PET-OMat-S (machine-learned potential) gives SnNd2LaO (P4/mmm, #123) (+2% biaxial strain in the (001) plane) an energy relative to the unstrained cell of 6.310 meV/atom and a mean in-plane stress, positive in tension of 1.887 GPa.

HSE predicts that beryllium telluride (F-43m, #216) (temperature: 300) has a lattice thermal conductivity along c at 300 K by the Boltzmann equation in HSE06 of 87.22 W/(m K).

r²SCAN gives double perovskite barium dysprosium niobate a highest NQR line (O) of 0.236 MHz.

r²SCAN gives Sn3Pt4La2Sb (P-4m2, #115) a quadrupole coupling size (Sb) of 164 MHz and a highest NQR line (Sb) of 49.1 MHz.

HSE gives SrCs2P2O6 (R-3m, #166) a computed least direct gap of 6.92 eV and a computed band gap with spin-orbit coupling of 6.37 eV.

r²SCAN gives Ga4AuPt (P4/mmm, #123) a states at the Fermi level of 0.35 per eV per atom.

r²SCAN gives Al2CTe (I-42d) a strongest infrared line of 662 cm-1, a strongest infrared line's intensity of 1756 km/mol, a total infrared intensity of 4325 km/mol and a highest polar longitudinal frequency of 775 cm-1.

r²SCAN+rVV10 gives Cd4SiAs4 (P-42_1c, #114) a density of 6.36 g/cm³, an energy above competing phases of 95 meV/atom and a cohesive energy of 2.56 eV/atom.

HSE06+SOC gives electrons in BaSi4O9 (P-6c2) a highest power factor over relaxation time (300 K) of 3.4 ×10¹⁰ W/(m K² s), a highest power factor over relaxation time (600 K) of 9.9 ×10¹⁰ W/(m K² s) and a highest power factor over relaxation time (900 K) of 20 ×10¹⁰ W/(m K² s).

r²SCAN gives ZnPtSr3 (P2_1/m, #11) a wavelength (dip in reflectance) of 430 nm and a reflectance (dip in reflectance) of 34 %.

r²SCAN+rVV10 predicts that MoCs2O2S2 (P2_1/c, #14) has a mean Bader basin volume (Cs) of 36.3 Å³, a mean Bader basin volume (Mo) of 13.1 Å³, a mean Bader basin volume (O) of 19.5 Å³ and a mean Bader basin volume (S) of 36.1 Å³.

r²SCAN+rVV10 gives C8H16Cl2CuHg2N8 (P-1, #2) an electron effective mass of 30.00 m_e.

DD-RSH-CAM gives In3Al2PSb4 (Cm) a computed smallest direct gap of 0.781 eV.

r²SCAN predicts that Ni9Mn2V (P4/mmm, #123) has an elastic constant (C11) of 284 GPa, an elastic constant (C12) of 164 GPa, an elastic constant (C13) of 159 GPa, an elastic constant (C33) of 281 GPa, an elastic constant (C44) of 144 GPa and an elastic constant (C66) of 148 GPa.

r²SCAN+rVV10 predicts that Ce4Te3S4 (C2/m, #12) has an electron density of states mass of 1.6 m_e, an effective density of conduction states at 300 K of 4.9e+19 per cm³, a distance to the next conduction band of its spin of 0.19 eV, a hole density of states mass of 35 m_e, an effective density of valence states at 300 K of 5.2e+21 per cm³ and a distance to the next valence band of its spin of 0.00 eV.

r²SCAN predicts that RuBa3O7 (P4/mbm, #127) has an elastic constant (C11) of 95.3 GPa, an elastic constant (C12) of 75.5 GPa, an elastic constant (C13) of 65.9 GPa, an elastic constant (C33) of 161 GPa, an elastic constant (C44) of 52.1 GPa and an elastic constant (C66) of 44.2 GPa.

GGA-PBEsol gives MgLaBaSbO6 (Pc, #7) a computed band gap of 3.31 eV.

r²SCAN predicts that Fe2WAl (Fm-3m) has a plasma frequency of 4.04 eV, a rms Fermi velocity of 4.72 ×10⁵ m/s and a resistivity times mean free path of 15.2 ×10⁻¹⁶ Ω m².

GGA-PBEsol gives AuYO2 (C2/m) (on the lattice of AuBiO2) a mean distance to the nearest neighbour of 2.098 Å and a mean distance from the Y site to its 6 nearest neighbours of 2.343 Å.

r²SCAN gives Be3Sb2 (Ia-3) (no spin) a computed band gap of 0.00 eV.

r²SCAN predicts that Np2Ce2S7 (Imm2, #44) has a resistivity times mean free path along worst axis of 163 ×10⁻¹⁶ Ω m² and a spin polarisation of current of 100 %.

r²SCAN+rVV10 predicts that PdAs2F12 (P-1, #2) has a mean spins with what they induce (Pd) of 2 μB.

r²SCAN gives BeNaAs (P6_3/mmc, #194) a static dielectric constant of 10.9.

r²SCAN+rVV10 gives CuPt-ordered In2SbAs a volume of 31.4 Å³/atom.